First-principles data

PdRu6Sn4 (P3m1) | GGA-PBEsol | total magnetic moment per atom 0.1 μB per atom
ordered Cs1.5Rb0.5AuAs (Pm) | r2SCAN+rVV10 | distance between the nearest gold and arsenic atoms 2.50 angstrom | distance between the nearest rubidium and gold atoms 3.59 angstrom | distance between the nearest cesium and arsenic atoms 3.61 angstrom | distance between the nearest cesium and gold atoms 3.67 angstrom | distance between the nearest cesium and rubidium atoms 3.67 angstrom
AlS5Sr2Ti (Cmc2_1) | r2SCAN shifted to the HSE06 gap | calculated onset–gap separation (E_onset − E_gap) 0.06 eV | direct contribution to the absorption coefficient at 589 nm 0.00 per μm | ideal solar cell efficiency for a 0.5 μm thick absorber with direct absorption only 9.0 %
AuSn2 (R-3m), +0.75% shear strain between [11-20] and [0001] | PET-OMat-S (machine-learned potential) (remark: doubtful: this method may have relaxed the cell to another structure than the given one) | lowest optical phonon frequency at Γ (imaginary shown as negative) 90.13 cm⁻¹